First-principles data

Within r²SCAN, rhombohedral Cd4ZnSTe4 (R3m) is found to have a lowest Γ-point phonon frequency excluding acoustic modes (imaginary reported as negative) of 21.94 cm⁻¹.

hexagonal In2SeS (P63mc) was studied in PET-OMat-S+D3(BJ) (machine-learned potential), where its lowest Γ-point phonon frequency excluding acoustic modes (imaginary reported as negative) equals 13.22 cm⁻¹.